[PET-MAD-S 1.6 (machine-learned potential)] La4CuAg5 (Amm2): volume = 25.6 Å³ per atom
[DFT (PBEsol)] wurtzite BeO (No. 186): least principal strain coefficient in a field along the polar axis = -0.6 pC/N, largest coupling of a shear thickness vibration = 0.5 %, largest transverse coefficient e31,f of a clamped film = 0.30 C/m², largest harvesting figure e31,f²/ε = 1.3 GPa
[DFT (PBEsol)] ZrIr (Pmma): refractive index at 193 nm = 1.648, extinction coefficient at 193 nm = 2.603
[DFT-LDA] ordered MgGeP1.5As0.5 (No. 38), P1 site ordering, fraction of unlike pairs = 50% (remark: doubtful: it includes the strain energy of another functional's geometry): energy relative to the C2 order = 114.6 meV/atom
[r2SCAN+rVV10] YZn(111)/SrCaSi(100) interface (remark: this method failed a lab check: work of separation): work of separation = 1.59 J/m²
[r2SCAN meta-GGA] YNiSn (Pnma): elastic constant (C44) = 54.3 GPa, elastic constant (C55) = 53.2 GPa, elastic constant (C66) = 52.1 GPa
[PBEsol+DMFT] NbO (No. 221), substitutional Si on the Nb site, substitution level 1/12: largest lasting moment of a d shell in the paramagnet = 0.098 μB, largest instantaneous moment of a d shell = 1.591 μB
[r2SCAN+rVV10] InAlSn3N4 (No. 156): density = 6.38 g/cm³, energy above competing phases = 292 meV/atom, cohesive energy = 4.12 eV/atom, states at Fermi level = 0.20 per eV per atom
[r2SCAN meta-GGA] Mg2NTe (No. 194): plasma frequency along a = 6.91 eV, plasma frequency along b = 6.91 eV, plasma frequency along c = 0.15 eV
[r2SCAN meta-GGA] Zr3Au2Ga4 (No. 12): elastic constant (C46) = -0.7 GPa
[r2SCAN meta-GGA] SrPd2In (No. 194): nearest neighbours (Pd–In) = 2.72 Å, nearest neighbours (Sr–Pd) = 3.11 Å
[DFT (PBEsol)] InPd4Sb3, (010)-oriented slab, thickness t ≈ 11 Å (ordered-cell indices), P substitution at the outermost Sb sites: density of states within about 0.2 eV of the Fermi level = 0.421 states/eV per atom
[r2SCAN meta-GGA] SrCu3Zn (No. 74): mean Bader charge (Sr) = 1.38 e, mean Bader charge (Cu) = -0.40 e, mean Bader charge (Zn) = -0.18 e
[r2SCAN with HSE06 band edges] Na2LuMoO4(PO4) (No. 73), Lu vacancy defect (remark: further charges may be stable): unpaired electrons (charge +2) = 1, unpaired electrons (charge +1) = 2, unpaired electrons (charge -2) = 1, unpaired electrons (charge -3) = 0.00
[HSE06 hybrid DFT] MnCo2Ir2ZnGa2 (No. 99) (remark: doubtful): energy of formation = -0.38 eV per atom
[r2SCAN+U] CoV5O12 (No. 1): vibrational free energy (50 K) = 72 meV/atom, vibrational free energy (100 K) = 70 meV/atom, vibrational free energy (200 K) = 61 meV/atom, vibrational free energy (298 K) = 44 meV/atom, vibrational free energy (600 K) = -42 meV/atom, vibrational free energy (1000 K) = -211 meV/atom
[r2SCAN+rVV10] Be2AlSbTe2(110) slab (No. 36): surface energy = 0.55 J/m²
[r2SCAN meta-GGA] Th6Mn23 (Fm-3m): absorption of a small sphere in water (400 to 700 nm) = 17 μm²/μm³, absorption of a small sphere in water (700 to 1350 nm) = 3.9 μm²/μm³
[r2SCAN meta-GGA] Ti2CoNiPt2Al2 (No. 115): energy of formation = -0.86 eV per atom
[r2SCAN meta-GGA] V2RhPt5 (No. 38): Curie Weiss temperature = 219 K
[HSE06 hybrid DFT] O0.6In0.4 glass, Cl interstitial defect (remark: this method missed its lab check; a learned potential made the glass; often inside a band): standard deviation over sites of the vertical level above valence band (charge 0 to -1) = 0.24 eV
[HSE06 hybrid DFT] Mg3VBr8 (No. 166): theoretical layer band gap = 4.42 eV
[r2SCAN meta-GGA] Ge2BiSbS5 (Cm): lowest optical phonon at the zone centre (negative if imaginary) = -104.5 cm⁻¹
[r2SCAN meta-GGA] Th2Rh6B (No. 225): energy of formation = -0.92 eV per atom
[r2SCAN meta-GGA] Cr3CoIr4 (No. 139): elastic constant (C11) = 406 GPa, elastic constant (C12) = 163 GPa, elastic constant (C13) = 179 GPa, elastic constant (C33) = 373 GPa, elastic constant (C44) = 209 GPa, elastic constant (C66) = 222 GPa
[PBEsol+DMFT] ScNb2Si (P4/mmm), on the lattice of ScNb2Al: largest lasting moment of a d shell in the paramagnet = 0.127 μB, largest instantaneous moment of a d shell = 1.732 μB, mass enhancement of the quasiparticles = 1.099
[r2SCAN meta-GGA] ordered Rb2Mg0.5Cd0.5Pb (No. 12), for T = 300 K: median free path (heat carriers) = 11 nm, median speed (heat carriers) = 1.2 km/s, median lifetime (heat carriers) = 8.0 ps
[r2SCAN meta-GGA] Ni4B3 (No. 15) (remark: without LO-TO splitting): top optical phonon = 696 cm⁻¹
[r2SCAN+rVV10] Ta(110)–Al-terminated Ti3AlC2(0001) interface: work of separation = 4.11 J/m², work of adhesion (at most twice the metal's surface energy) = 4.11 J/m², contact angle = 64.1 degrees, spacing = 2.28 Å
[HSE06 + SOC] AgAuO2 (No. 14), electrons as charge carriers: Seebeck coefficient at 900 K (doping 1e+18 per cm³) = -688 μV/K, Seebeck coefficient at 900 K (doping 1e+19 per cm³) = -490 μV/K, Seebeck coefficient at 900 K (doping 1e+20 per cm³) = -293 μV/K, Seebeck coefficient at 900 K (doping 1e+21 per cm³) = -114 μV/K
[DFT (PBEsol)] PbSn4SeTe4 (No. 107): volume = 30.7 Å³ per atom
[DFT-LDA] hcp Pb, starting from the C2/m structure: density of states within about 0.2 eV of the Fermi level = 0.517 states/eV per atom, mean Fermi velocity = 12.35 10⁵ m/s, shear modulus (Hill average) = 13.97 GPa, Young's modulus (Hill average) = 38.55 GPa, Poisson's ratio (Hill average) = 0.380, longitudinal speed of sound in a polycrystal = 2.465 km/s [measured: Pb (Fm-3m): shear modulus = 5.4 GPa, Young's modulus = 15.7 GPa (polycrystal, rolled), Poisson's ratio = 0.44 (cast); Pb (phase not stated): longitudinal speed of sound = 2.16 km/s (bulk (plate) velocity, annealed)]